With r²SCAN+rVV10 with HSE06 band edges, we obtain for interstitial Y in Y4GeTe4 (C2/m) (remark: further charges may be stable; Its formation energy is below zero at every Fermi level, so either the crystal takes up this defect in bulk, or a competing phase that would limit it isn't listed) a triple donor level (+3/+2) above Ev of 0.10 eV, a triple donor level (+3/+2) below Ec of 0.07 eV, a double donor level (+2/+1) above Ev of 0.14 eV, a double donor level (+2/+1) below Ec of 0.03 eV, a donor level (+1/0) above Ev of 0.17 eV and a donor ionization energy (+1/0) of 0.01 eV.
Calculations on interstitial Ca (Ca_i) in alpha-CaAlF5 (in the growth that favours it most) with r²SCAN with HSE06 band edges (remark: further charges may be stable) yield a charge-state +2 formation energy (EF at the VB maximum) of -9.88 eV, a charge-state +1 formation energy (EF at the VB maximum) of -2.04 eV and a charge-state 0 formation energy (EF at the VB maximum) of 6.90 eV.